compound & space group & theory & remark & result \\
\hline
Fe$_2$O$_3$ & C2/m & r2SCAN+U+rVV10 & - & cell volume V 219.8 Å³; number of atoms in the cell 20; volume per atom 10.99 Å³ \\
NaTl$_2$SbO$_4$ & I$\bar{4}$ & B1WC & - & cell volume 312.1 Å³; number of formula units Z 2; volume per atom 19.50 Å³ \\
TiSe$_2$ & P6$_3$mc & SCAN+rVV10 & - & unit-cell volume (6 atoms) 134.9 Å³ \\
Ti2Ni2Al & P4/mbm & PBEsol & - & unit cell volume (Z = 2) 136.0 Å³; volume per atom 13.60 Å³ \\
MnCd$_3$Te$_4$ & Pmm2 & MACE-MPA-0 (machine-learned potential) & - & conventional cell volume (Z = 1) 286.5 Å³ \\
ZrSiSe$_4$ & Cmmm & PW91 & - & cell volume V (12 atoms) 289.1 Å³ \\
Ga2Te5 & Cmc21 & PET-MAD-S 1.6+D3(BJ) (machine-learned potential) & - & unit cell volume 897.8 Å³; number of formula units Z 4; volume per atom 32.06 Å³ \\
SiI2 & P-3m1 & r2SCAN+rVV10 & - & unit cell volume 102.2 Å³; number of formula units Z 1 \\
NbYO$_4$ & Cmmm & r2SCAN & - & unit cell volume 159.0 Å³; number of atoms in the cell 12; volume per atom 13.25 Å³ \\
ScNb3Fe8 & P-3m1 & r2SCAN & - & unit-cell volume (24 atoms) 334.3 Å³; volume per atom 13.93 Å³ \\
NaScTe$_2$ & R3m & HSE06 & - & volume of the conventional unit cell (hexagonal axes, Z = 3) 385.2 Å³ \\
NbSi$_3$CGe$_3$ & R3m & r2SCAN & - & cell volume V (hexagonal axes) 453.3 Å³; number of formula units Z 3 \\
InPd$_2$Ca$_2$ & C2/c & r2SCAN & - & cell volume V 458.4 Å³; number of atoms in the cell 20; volume per atom 22.92 Å³ \\
WFeCo2P2 & Pmc21 & MACE-MPA-0 (machine-learned potential) & - & unit-cell volume (12 atoms) 136.1 Å³; volume per atom 11.34 Å³ \\
InSb3O6 & R-3 & r2SCAN+rVV10 & - & conventional cell volume (hexagonal axes, Z = 6) 970.8 Å³; volume per atom 16.18 Å³ \\
InCdAg$_2$ & Pmm2 & r2SCAN & - & volume of the conventional unit cell 77.56 Å³; number of formula units Z 1 \\
CoLiO4 & #65 & MACE-MPA-0 (machine-learned potential) & doubtful: it relaxed to a cell whose proportions differ from the given one's by over 8% & cell volume V 126.1 Å³; number of atoms in the cell 12; volume per atom 10.51 Å³ \\
WAg$_3$O$_3$F$_3$ & R3 & HSE06 & - & cell volume (hexagonal axes, 30 atoms) 446.4 Å³ \\
ZnTa$_2$C & P$\bar{3}$m1 & PBEsol & - & cell volume 111.9 Å³; number of formula units Z 2 \\
PbZnS2 & R-3m & LDA & - & volume of the conventional unit cell (hexagonal axes, Z = 6) 563.1 Å³ \\
Cd$_3$Tl$_2$Br$_8$ & C2/m & r2SCAN+rVV10 & - & unit-cell volume 865.0 Å³; number of formula units Z 2; volume per atom 33.27 Å³ \\
ordered InP$_{0.5}$Sb$_{0.5}$ & P$\bar{4}$m2 & PBEsol & - & cell volume V 119.2 Å³; number of atoms in the cell 4; volume per atom 29.80 Å³ \\
Ca$_3$BaO$_4$ & C2/m & PBE & - & cell volume 258.2 Å³; number of formula units Z 2 \\
Mn$_2$LiTeO$_6$ & Pc & PBE & - & unit cell volume (Z = 2) 229.4 Å³; volume per atom 11.47 Å³ \\
Sn$_2$MgS$_3$ & I4/mmm & LDA & - & unit cell volume 258.7 Å³; number of atoms in the cell 12; volume per atom 21.56 Å³ \\
Au$_3$Mn$_5$Li & Amm2 & r2SCAN & - & cell volume V (Z = 4) 561.2 Å³; volume per atom 15.59 Å³ \\
LiKO & Cmce & r2SCAN & - & cell volume V 348.8 Å³; number of formula units Z 8; volume per atom 14.53 Å³ \\
Cd$_4$Ca$_{13}$O$_{17}$ & P4/mmm & r2SCAN & - & unit cell volume (Z = 1) 487.6 Å³; volume per atom 14.34 Å³ \\
BiScK$_2$Te$_4$ & P2/m & PET-MAD-S 1.6 (machine-learned potential) & - & unit-cell volume (Z = 1) 279.6 Å³ \\
MoNbN$_2$ & P6$_3$/mmc & PBE & - & unit cell volume 84.07 Å³; number of atoms in the cell 8 \\
titanite-type CaGe2O5 & C2/c & rigid-ion Morse (force field) & - & unit-cell volume 378.2 Å³; number of formula units Z 4 \\
CuMgSr & P$\bar{6}$2m & r2SCAN & - & unit cell volume (9 atoms) 231.8 Å³ \\